GaAl(PO4)2 in No. 152 was studied in DFT-r2SCAN, where its total magnetic moment equals 0.00 μB per formula unit.
Ca15CuO16 in No. 71 was studied in r2SCAN0 (remark: the magnetic order is undecided), where its total magnetic moment equals 1.00 μB per formula unit.
Within DFT-r2SCAN, Na4OsN3 in No. 9 is found to have a total magnetic moment of 0.00 μB per formula unit.
Within DFT-r2SCAN, Fe3Co2Si2 in No. 115 is found to have a total magnetic moment of 8.94 μB per formula unit.
Within DFT-r2SCAN, RuIrSb2 in No. 14 is found to have a total magnetic moment of 0.00 μB per formula unit.
Within DFT-r2SCAN, Rb2CuClF3 in No. 41 is found to have a total magnetic moment of 1.00 μB per formula unit.
Within DFT-r2SCAN, CuMn5Se8 in No. 216 is found to have a total magnetic moment of 20.00 μB per formula unit.
Al2TeO6 in No. 162 was studied in r2SCAN+rVV10, where its total magnetic moment equals 0.00 μB per formula unit.